compound, space group, functional, mean atoms-in-molecules (AIM) charge on Tl [e], mean atoms-in-molecules (AIM) charge on In [e], mean atoms-in-molecules (AIM) charge on Br [e]
Tl3InBr4 (thallium indium bromide), "I4/mmm, no. 139", r2SCAN+rVV10, 0.67, 0.72, -0.68